* tetragonal WSi2: the RPA on the bulk modulus (on r2SCAN's orbitals) bulk modulus K calculated within the RPA 229 GPa [observed: bulk modulus 222 GPa]
* Ta-Nb-Os compound TaNbOs8 (space group P4/m, #83): the RPA on the bulk modulus (on r2SCAN's orbitals) bulk modulus K calculated within the RPA 360 GPa